monoclinic Ca1 Cd1 O6 Sr1 Te1 in Cm
functional: HSEsol+SOC
volume: 13.0 Å³/atom

Al3BN4 in Cm
functional: r²SCAN
remark: has imaginary modes
electronic permittivity: 4.46
refractive index: 2.11
birefringence: 0.034
reflectance below the gap: 0.128
electronic polarisability: 9.50 Å³ per formula unit
highest polar longitudinal frequency: 1022 cm-1